DFT results

1. PdNiSb6 (C2/m): r²SCAN+rVV10 electronic DOS at the Fermi energy 0.58 per eV per atom